Calculated properties

| formula | symmetry | functional | result |
|---|---|---|---|
| Ca2In3Bi3 | Pmmm | r²SCAN+rVV10 | volume-normalised absorption cross-section of a small spherical particle in water over 400–700 nm 15 μm²/μm³; volume-normalised absorption cross-section of a small spherical particle in water over 700–1350 nm 2.5 μm²/μm³ |
| TiMn<sub>2</sub>Te<sub>6</sub> | C2/m | rev-vdW-DF2 | V/N 25.9 Å³/atom |
| SrZr<sub>2</sub>O<sub>5</sub> | P2<sub>1</sub>/c | r²SCAN | total magnetic moment per atom 0.00 μB per atom |
| Sc<sub>2</sub>WSi<sub>2</sub> | P4/mbm | r²SCAN | imaginary part of the dielectric constant due to interband transitions at 0.5 eV 44; imaginary part of the dielectric constant due to interband transitions at 0.75 eV 43; imaginary part of the dielectric constant due to interband transitions at 1 eV 28; imaginary part of the dielectric constant due to interband transitions at 1.25 eV 21; imaginary part of the dielectric constant due to interband transitions at 1.5 eV 17; imaginary part of the dielectric constant due to interband transitions at 2 eV 17 |